crystal	space group	case	functional	remark	result
SrMgSbF	#129	-	r²SCAN	-	elastic shear modulus 26.8 GPa; elastic modulus (E) 67.3 GPa; negative ratio of transverse to axial strain 0.26; volumetric mass density 4.45 g/cc; B 45.4 GPa; elastic anisotropy index Aᵁ 0.40
Zr2CuZn	P4/mmm	-	r²SCAN	-	Cu quadrupolar coupling constant C_Q (absolute value) 9.87 MHz; highest-frequency Cu NQR line 4.94 MHz; electric field gradient V_zz at Zn -0.70 ×10²¹ V/m²; η of the EFG at Zn 0.00; Zn quadrupolar coupling constant C_Q (absolute value) 2.08 MHz; highest-frequency Zn NQR line 0.623 MHz
CsZr2(PO4)3	R-3c	at 600 K	r²SCAN	-	single-grain lattice thermal conductivity κ_l (a axis, 100 nm grain) 1.2 W/m-K; intragranular κ_lat along the b axis (grain size 100 nm) 1.2 W/m-K; κ_L along c in a single 100 nm grain 1.4 W/m-K
RuGe2	#12	(110) face	r²SCAN	-	γ_surf 1.3 J/m2
La2Zr2O7	#227	Zr(3d5/2) photoemission peak	HSE06	-	VBM-referenced binding energy (BE) 177.52 eV
Ba2CaPd9	#166	-	r²SCAN	-	magnetisation μ_0M 0.027 T; spin polarization of the density of states at the Fermi level -20 %
Zr6CoSn2	P-62m	-	PBEsol+DMFT	-	largest lasting magnetic moment of any d shell in the paramagnetic regime 0.124 μB; largest unscreened (instantaneous) d-shell local moment 1.456 μB
La3Bi2Se	#164	-	r2SCAN+rVV10	-	CIELAB lightness 66; CIELAB red-green coordinate a* 0.00; CIELAB b* 0.00; chroma C* 0.00
wurtzite CdO	-	-	LDA	-	lowest zone-centre optic mode frequency (negative when imaginary) 54.18 1/cm
Ta2CN	P4/mmm	(110) surface, ending in Ta2CN over Ta2CN	r²SCAN	-	displacement of surface tantalum atoms away from the middle of the slab -0.14 Å; displacement of surface carbon atoms away from the middle of the slab 0.20 Å; displacement of surface nitrogen atoms away from the middle of the slab 0.09 Å
YSO	#1	Cm configuration, 64% heteroatomic pairs	PBEsol	-	V/N 18 Å³/atom
RbNaO	#129	-	r²SCAN	-	calculated smallest direct band-gap energy E_g,dir 3.03 eV
BaAg2Br4	#122	-	HSE06	-	calculated smallest direct band-gap energy E_g,dir 3.51 eV; calculated E_g^SOC 3.44 eV
C7H19CoN12	#2	-	r2SCAN+rVV10 shifted to the HSE06 gap	-	zero-frequency electronic refractive index 1.80; high-frequency dielectric constant 3.24; n(589 nm) 1.85; Δn (long-wavelength limit) 0.185; double refraction for 589 nm light 0.213; Abbe number 21
Na2Cu2PuS4	C2/m	-	r²SCAN	-	average Bader charge of Na 0.88 e; average Bader charge of Cu 0.46 e; average Bader charge of Pu 1.86 e; average Bader charge of S -1.13 e
YZr3F15	#2	-	r²SCAN	-	convex hull distance ΔE_hull 0.0 meV per atom; atomisation energy per atom 5.95 eV atom⁻¹; volumetric mass density 4.29 g/cc
Ba3NbSn2O9	#164	-	vdW-DF-cx	doubtful: it includes the strain energy of another functional's geometry	formation energy per atom -2.6 eV atom⁻¹
C5H3ClCuNS	#14	-	r2SCAN+rVV10	-	convex hull distance ΔE_hull 314 meV per atom; atomisation energy per atom 4.93 eV atom⁻¹; volumetric mass density 2.44 g/cc
ZnPSeS2	#12	T/K = 300	r2SCAN+rVV10	-	single-grain lattice thermal conductivity κ_l (a axis, 100 nm grain) 1.0 W/m-K; intragranular κ_lat along the b axis (grain size 100 nm) 1.2 W/m-K; κ_L along c in a single 100 nm grain 0.57 W/m-K
ZrMo2O8	#31	uniaxial strain ∥ [010]: +2%	PBEsol	-	ε_s 12
C28H26N2Te2	#2	-	r2SCAN+rVV10	-	average Bader charge of C -0.04 e; average Bader charge of H 0.04 e; average Bader charge of N -0.61 e; average Bader charge of Te 0.73 e
La2Pd12P7	#147	-	r²SCAN	-	density of states at the Fermi level 0.46 per eV per atom
Sr3Cu4As4	#164	-	r²SCAN	-	Fermi-level DOS projected onto Sr 4d orbitals (per eV per Sr atom) 0.21; Fermi-level DOS projected onto Cu 3d orbitals (per eV per Cu atom) 0.28; Fermi-level DOS projected onto As 4s orbitals (per eV per As atom) 0.016; Fermi-level DOS projected onto As 4p orbitals (per eV per As atom) 0.64
Na2Hf2O5	#12	uniaxial strain ∥ [100]: +0.75%	optB88-vdW	-	calculated smallest valence-to-conduction band gap at the same k-point 3.539 eV